Simulation summary

r²SCAN with HSE06's shift predicts that amorphous Sb60Se30Te10 (remark: a learned potential made the glass; this method failed a lab check: Tauc gap, between like materials) has a calculated Tauc bandgap Eg of 0.394 eV.